DFT results

With r2SCAN+U+rVV10, we obtain for monoclinic MgTiI4 (magnesium titanium iodide) (space group #10) an electron m* (∥ b) of 3.8 m_0, an effective mass of electrons at an angle of 13° to [101] of 5.4 m_0 and an effective mass of electrons at an angle of 13° to [10−1] of 6.8 m_0.